{"formula": "Sc3Zr2In3", "sg": "P63/mcm", "xc": "r2SCAN meta-GGA", "shear modulus [GPa]": 40, "Young's modulus [GPa]": 102}
{"formula": "ZnSe(111)A (F-43m)/Sr2NI(0001) (R-3m) interface", "xc": "r2SCAN+rVV10 with HSE06 band edges", "valence offset (film less substrate) [eV]": -1.52, "conduction offset (film less substrate) [eV]": -1.97}